{"compound": "LiAs3O8", "space_group": "P2/c", "method": "r²SCAN+rVV10", "enthalpy of formation [eV per atom]": -1.4}
{"compound": "Cs2BaNpO5 (cesium barium neptunium oxide)", "space_group": "No. 71", "method": "r2SCAN meta-GGA", "energy above the ground-state hull [meV per atom]": 29, "E_coh [eV per atom]": 5.16, "crystallographic density Dx [g/cm3]": 6.41, "E_form (SOC) [eV per atom]": -2.748}
{"compound": "Zr-Ta-Rh compound Zr2TaRh", "space_group": "No. 123", "method": "GGA-PBEsol", "lowest optical phonon frequency at Γ (imaginary shown as negative) [cm-1]": 109.0}
{"compound": "Y-Nb-Pd compound YNb2Pd9", "space_group": "No. 139", "method": "r2SCAN meta-GGA", "enthalpy of formation [eV per atom]": -0.6}